[r²SCAN] Nb2Mo2O11 [C2/m]: theoretical band-gap energy = 1.20 eV
[HSE06] KTcO(AsO4) [C2/c]: theoretical band-gap energy = 2.32 eV
[r2SCAN+rVV10] RbYS4 [P4/nbm]: magnetization M = 0.00 μ_B/atom
[r²SCAN] Li7Cu2Nb3S12 [P-42m]: E_form = -1.17 eV atom⁻¹
[derived from harmonic phonons (r2SCAN+U, with PBEsol+U's Born charges)] CeMoBO6 [P2_1/c]: r2SCAN+U lattice heat capacity per unit volume at 298 K in the harmonic approximation = 2.25 MJ/(m³·K)
[PET-OMAD-S+D3(BJ) (machine-learned potential)] CuAlAsI [I212121]: G_VRH = 21.29 GPa, VRH Young's modulus = 56.69 GPa
[r²SCAN] Ca3AlN3 [P21/c]: magnetization M = 0.00 μ_B/atom
[PBEsol] PdPtZn2 [P4/mmm]: density = 12.99 g/cm³, electronic density of states at the Fermi level N(EF) = 0.20 per eV per atom
[r2SCAN+rVV10] NaTl2InF6 [Fm-3m]: bulk elastic modulus = 53 GPa
[r²SCAN] K2TlFe3O6 [C2]: maximum local moment m_max = 3.49 μB, saturation magnetisation μ_0M_s = 0.00 T, energy by which FM order is favored over the best competing order = -464 meV per magnetic atom
[PBEsol] Li3Sr2Cl7 [C2/m]: density = 2.92 g/cm³
[r²SCAN] Ti4Mo2IrCu [P4/mmm]: average volume per atom = 15.0 A^3/atom
[PBE+D3(BJ)] Mo3S4SeTe [Cm], 2D sheet, 3L: cleaving energy = 0.59 J/m2
[r²SCAN] PdCr2O4 [P-1]: density = 5.86 g/cm³, cohesive energy = 5.02 eV atom⁻¹
[r²SCAN] orthorhombic perovskite NaMgH3: density = 1.52 g/cm³, energy relative to the most stable decomposition products = -23 meV atom⁻¹, cohesive energy = 2.26 eV atom⁻¹
[WC] Si2P2O [Cmc21]: effective mass of electrons = 0.42 m0